Q: What does an estimate of Ce³⁺'s light (r2SCAN+U ΔSCF and a learned potential's force constants) give for GdH$_6$NaRb$_2$ (space group #225)?
A: The estimated Ce³⁺ Stokes shift is 0.22 eV and the estimated spectral width of each of the two luminescence bands of trivalent cerium at 300 K is 303 meV.

Q: What does HSE06 give for Hg$_2$MgSSe$_2$ (space group #36)?
A: The calculated direct gap E$_g$^dir is 1.28 eV, the calculated band gap with SOC is 1.21 eV and the calculated lowest direct bandgap including spin-orbit interaction is 1.21 eV.

Q: What does r2SCAN give for La2O2(O2) (space group Amm2) (remark: signs depend on the cell's orientation)?
A: The piezoelectric stress coefficient e$_{15}$ is 0.43 C/m², the piezoelectric stress coefficient e$_{24}$ is 0.63 C/m², the piezoelectric stress coefficient e$_{31}$ is 0.61 C/m², the piezoelectric stress coefficient e$_{32}$ is 0.64 C/m² and the piezoelectric stress coefficient e$_{33}$ is 0.55 C/m².

Task: estimate the r2SCAN with HSE06 band edges result for Li on the Mg site in MgN$_5$O$_2$P$_3$Sr (space group #14) (remark: further charges may be stable).
Answer: number of unpaired spins in charge state 0 1 and number of unpaired spins in charge state -1 0.00

Q: What does r2SCAN give for OSeSrZn (space group #186) (for T = 300 K)?
A: The cubic anharmonic force as a percentage of the harmonic force at classical thermal displacements is 22, the percentage of the inverse lifetime of heat-carrying phonons due to four-phonon collisions is 12 and the percentage of lattice thermal conductivity from wave-like tunnelling is 2.

Q: What does r2SCAN give for AsNi$_2$Sc$_6$ (space group #71)?
A: The Sc 3d orbital occupancy per atom is 1.9, the centre of gravity of the occupied Sc 3d states with respect to the Fermi energy is -1.63 eV, the Ni 3d orbital occupancy per atom is 8.8, the centre of gravity of the occupied Ni 3d states with respect to the Fermi energy is -2.44 eV, the As 4s orbital occupancy per atom is 1.6 and the centre of gravity of the occupied As 4s states with respect to the Fermi energy is -11.70 eV.

Q: What does r2SCAN give for Ga$_2$RhSn (space group #63)?
A: The electric field gradient (EFG) V$_{zz}$ at tin nuclei is 26.1 ×10²¹ V/m² and the EFG asymmetry (Sn) is 0.72.

Task: estimate the r2SCAN result for CuLa$_2$NiPd (space group #11).
Answer: electric field gradient (EFG) V$_{zz}$ at nickel nuclei 7.30 ×10²¹ V/m², EFG asymmetry (Ni) 0.26, unsigned quadrupole coupling constant (QCC) of Ni 28.6 MHz, max. NQR freq. (Ni) 14.5 MHz, electric field gradient (EFG) V$_{zz}$ at palladium nuclei -12.1 ×10²¹ V/m² and EFG asymmetry (Pd) 0.52

Q: What does PET-MAD-S 1.6 (machine-learned potential) give for TiIn4N5 (space group I-4m2)?
A: The G$_H$ is 58.48 GPa, the Young's modulus (Voigt–Reuss–Hill average) is 154.6 GPa, the elastic constant C$_{11}$ is 239.6 GPa, the elastic constant C$_{12}$ is 76.56 GPa, the elastic constant C$_{13}$ is 119.6 GPa and the elastic constant C$_{33}$ is 190.4 GPa.

Q: What does r2SCAN give for NiO$_{10}$Te$_2$V$_2$ (space group #2)?
A: The bulk elastic modulus is 67 GPa.

Q: What does r2SCAN + SOC give for p-type transport in ordered MoSe$_{0.5}$S$_{1.5}$ (space group #156) (remark: The undoped crystal's own electrons and holes change the coefficient by 10 μV/K or more up to 10¹⁹ per cm³ at 900 K, and the second set's often at heavier doping and lower temperature too. Those values hang on the gap, and on giving electrons and holes the same relaxation time. r2SCAN usually makes a gap too narrow. HSE06 gives these bands a gap of 1.16 eV)?
A: The maximum power factor divided by relaxation time at 300 K is 3.6 ×10¹⁰ W/(m K² s), the maximum power factor divided by relaxation time at 600 K is 8.4 ×10¹⁰ W/(m K² s) and the maximum power factor divided by relaxation time at 900 K is 19 ×10¹⁰ W/(m K² s).

Q: What does r2SCAN give for CuGaRh$_2$Sc$_4$ (space group #166)?
A: The ρλ product along the least favorable axis is 14.1 ×10⁻¹⁶ Ω m².

Task: estimate the PBEsol result for KS$_2$Y (space group #164) (remark: doubtful: it relaxed to a cell whose proportions differ from the given one's by over 8%).
Answer: static relative permittivity 12.2

Q: What does r2SCAN+rVV10 give for Zn(H$_2$PO$_4$)$_2$·2H$_2$O (space group #14)?
A: The stiffness matrix element C$_{44}$ is 35.0 GPa, the stiffness matrix element C$_{55}$ is 24.5 GPa, the stiffness matrix element C$_{66}$ is 25.8 GPa, the stiffness matrix element C$_{15}$ is -13.7 GPa, the stiffness matrix element C$_{25}$ is -4.6 GPa and the stiffness matrix element C$_{35}$ is -18.3 GPa.

Q: What does r2SCAN give for Ga$_5$MgRu$_6$ (space group #71)?
A: The ρλ product along the least favorable axis is 9.21 ×10⁻¹⁶ Ω m² and the current spin polarisation P is -3 %.

Task: estimate the r2SCAN+rVV10 result for P on the O site (site 3 of 5) in magnesium chromate (space group #12) (substitution level 1/32).
Answer: net spin magnetisation per cell 3 μB and maximum local spin moment 0.813 μB